Q: What does PET-OMAD-S (machine-learned potential) give for In4GaScSb6 (Pmm2) (remark: without LO-TO splitting)?
A: The ω_max(Γ) is 239 1/cm.

Task: estimate the r²SCAN result for GeO2 (I4/m).
Answer: lowest q = 0 optical phonon frequency ν_opt (minus sign if imaginary) 142.3 1/cm

Task: estimate the r²SCAN+rVV10 result for CuAlGeSiN4 (Pc).
Answer: ΔH_f -0.81 eV per atom

Q: What does GGA-PBEsol give for PbHg2ZnTe3S (Pmm2)?
A: The conduction-band effective mass is 0.17 m0.